| formula | symmetry | method | formation energy per atom [eV/atom] |
|---|---|---|---|
| CsV<sub>3</sub>[BP<sub>2</sub>O<sub>8</sub>(OH)<sub>2</sub>]<sub>2</sub>·2H<sub>2</sub>O | C2/m | r2SCAN+U | -2.18 |